Computed values

| compound | space group | functional | absorption of a small sphere in water (400 to 700 nm) [μm²/μm³] | absorption of a small sphere in water (700 to 1350 nm) [μm²/μm³] |
|---|---|---|---|---|
| orthorhombic AlCu5Pd6 | Cmmm, no. 65 | r2SCAN meta-GGA | 20 | 4.5 |
| V4WMo4 | I4/mmm | r2SCAN meta-GGA | 10 | 3.8 |
| YbPdSn2 | Cmcm | r2SCAN meta-GGA | 15 | 6.3 |
| tetragonal PPd2SiSr | I4mm, no. 107 | r2SCAN meta-GGA | 22 | 7.5 |
| cubic CuHf2Mn | Fm-3m, no. 225 | r2SCAN meta-GGA | 15 | 4.8 |
| monoclinic Pa3Pd2Si4 | C2/m, no. 12 | r2SCAN meta-GGA | 15 | 5.2 |
| hexagonal MoS2Se2V | P-6m2, no. 187 | r2SCAN+rVV10 | 6.7 | 1.1 |
| MnCoGa2 | I4/mmm | r2SCAN meta-GGA | 12 | 3.2 |